DFT results

Compound & Space group & Functional & Result \\
\hline
YMnBe & P6$_{3}$/mmc & DFT (r2SCAN) & unit cell volume (Z = 2) 115.4 Å³ \\
Sr$_{4}$Mg$_{2}$Sb$_{3}$As & Cm & DFT (r2SCAN) & unit-cell volume 660.7 Å³; number of formula units Z 2 \\
lutetium hexaboride (LuB$_{6}$) & Pm$\bar{3}$m & BLYP & unit-cell volume 69.09 Å³; number of formula units Z 1; volume per atom 9.869 Å³ \\
YScN$_{2}$ & R3m & DFT (PBEsol) & conventional cell volume (hexagonal axes) 610.0 Å³; number of formula units Z 12; volume per atom 12.71 Å³ \\